Computed values

r2SCAN gives AuPd4Sb [C2/m] a real part ε1 of the complex permittivity for 633 nm light of -9.2 and an imaginary part of the relative permittivity at 633 nm of 19.

r2SCAN+U gives K4TlPu3O12 [I4/m] a spin contribution to the total magnetic moment with SOC of 4.69 μB per formula unit.